Simulation summary

- Ca3Pd7In2 (R-3m): r2SCAN convex hull distance ΔE_hull 46 meV/atom, cohesive energy 3.98 eV atom⁻¹, D(EF) 0.40 per eV per atom, bare Sommerfeld coefficient 11.4 mJ/(mol K²), density 7.72 g cm⁻³
- Ca₃Y₂ScTe₆ (C2/m, #12): r2SCAN+rVV10 convex hull distance ΔE_hull 44 meV/atom, cohesive energy 4.55 eV atom⁻¹, D(EF) 0.46 per eV per atom, bare Sommerfeld coefficient 13.0 mJ/(mol K²), density 5.21 g cm⁻³, E_form (SOC) -1.663 eV atom⁻¹
- Tl₄Pu₃ZrS₈ (R-3m, #166): r2SCAN+rVV10 convex hull distance ΔE_hull 36 meV/atom, cohesive energy 4.66 eV atom⁻¹, D(EF) 0.47 per eV per atom, bare Sommerfeld coefficient 17.8 mJ/(mol K²), density 7.61 g cm⁻³, E_form (SOC) -1.411 eV atom⁻¹
- Ta₈WMo₂ (C2/m, #12): r2SCAN convex hull distance ΔE_hull 7 meV/atom, cohesive energy 7.64 eV atom⁻¹, D(EF) 0.82 per eV per atom, bare Sommerfeld coefficient 21.3 mJ/(mol K²), density 15.9 g cm⁻³, E_form (SOC) -0.108 eV atom⁻¹
- Ag₃SnSe₃ (R-3, #148): r2SCAN convex hull distance ΔE_hull 75 meV/atom, cohesive energy 2.96 eV atom⁻¹, D(EF) 0.31 per eV per atom, bare Sommerfeld coefficient 5.18 mJ/(mol K²), density 6.78 g cm⁻³, E_form (SOC) -0.179 eV atom⁻¹
- Ba₂Pt₃AuZn₄ (P-4m2, #115): r2SCAN convex hull distance ΔE_hull 40 meV/atom, cohesive energy 3.71 eV atom⁻¹, D(EF) 0.32 per eV per atom, bare Sommerfeld coefficient 7.4 mJ/(mol K²), density 10.33 g cm⁻³, E_form (SOC) -0.634 eV atom⁻¹
- Sc₃Ru₂Cu (P4/mmm, #123): r2SCAN convex hull distance ΔE_hull 2 meV/atom, cohesive energy 5.29 eV atom⁻¹, D(EF) 0.53 per eV per atom, bare Sommerfeld coefficient 7.44 mJ/(mol K²), density 6.70 g cm⁻³
- Ba7Ga10 (R-3m): r2SCAN convex hull distance ΔE_hull 36 meV/atom, cohesive energy 3.01 eV atom⁻¹, D(EF) 0.35 per eV per atom, bare Sommerfeld coefficient 13.9 mJ/(mol K²), density 5.58 g cm⁻³
- La₈PdGe₅ (I-4, #82): r2SCAN convex hull distance ΔE_hull 31 meV/atom, cohesive energy 4.83 eV atom⁻¹, D(EF) 0.34 per eV per atom, bare Sommerfeld coefficient 11.3 mJ/(mol K²), density 6.40 g cm⁻³
- Ni₃ZnGa₃ (Ia-3d, #230): r2SCAN convex hull distance ΔE_hull 0.0 meV/atom, cohesive energy 3.81 eV atom⁻¹, D(EF) 0.33 per eV per atom, bare Sommerfeld coefficient 5.46 mJ/(mol K²), density 8.25 g cm⁻³ [expt.: density 8.01 g/cm³ (Ga4Ni3 type, X-ray diffraction)]
- Hf₆PdSe₂ (P-62m, #189): r2SCAN convex hull distance ΔE_hull 156 meV/atom, cohesive energy 5.89 eV atom⁻¹, D(EF) 0.47 per eV per atom, bare Sommerfeld coefficient 9.90 mJ/(mol K²), density 12.71 g cm⁻³, E_form (SOC) -0.636 eV atom⁻¹
- TaNb₆Au (Amm2, #38): r2SCAN convex hull distance ΔE_hull 8 meV/atom, cohesive energy 6.33 eV atom⁻¹, D(EF) 0.79 per eV per atom, bare Sommerfeld coefficient 14.88 mJ/(mol K²), density 10.85 g cm⁻³, E_form (SOC) -0.093 eV atom⁻¹